First-principles data

Within PET-MAD-S 1.6 (machine-learned potential), a neutral Nb-on-Rh antisite in Nb2RhAl3 (P63/mmc) (36-atom cell, from the pure elements) is found to have a defect formation energy of 2.6 eV.
Within SG4, the point defect V(Rh)^0 (site 3 of 3) in La2Rh4InSn3 (P-4m2) (30-atom simulation cell, with respect to the elemental phases) (remark: doubtful: it includes the strain energy of another functional's geometry) is found to have a defect formation energy of 1.0 eV.
The point defect V(Ta)^0 in Ta2Pd9Zn (P4/mmm) (24-atom simulation cell, with respect to the elemental phases) was studied in r2SCAN+SOC (remark: doubtful: it includes the strain energy of another functional's geometry), where its defect formation energy equals 2.8 eV.
The point defect V(Te)^0 (site 6 of 6) in BiInSb2Te6 (P1) (30-atom simulation cell, with respect to the elemental phases) was studied in HSE06+D3(BJ) (remark: doubtful: it includes the strain energy of another functional's geometry), where its defect formation energy equals 2.3 eV.
Within DFT (r2SCAN), the point defect V(O)^0 in CuWO3F2 (P21/m) (4f position, fractional coordinates 0.12, 0.11, 0.31, O-rich chemical potential) (remark: ends as F on O's site beside a vacancy of F) is found to have a defect formation energy of 3.1 eV.
The point defect As(N)^0 in In3GaN2As2 (Cmm2) (32-atom simulation cell, with respect to the elemental phases) was studied in r2SCAN+SOC (remark: doubtful: it includes the strain energy of another functional's geometry), where its defect formation energy equals -1.1 eV.
A neutral Zr vacancy in Sc2PbZrO6 (Pmn21) (40-atom cell, from the pure elements) was studied in DFT (r2SCAN), where its defect formation energy equals 11.3 eV.
Within DFT (r2SCAN), the point defect V(Ta)^0 in TaW4MoN6 (P3m1) (48-atom simulation cell, with respect to the elemental phases) (remark: doubtful: a reported test of magnetic order or of stability may not show what is said of it) is found to have a defect formation energy of -0.3 eV.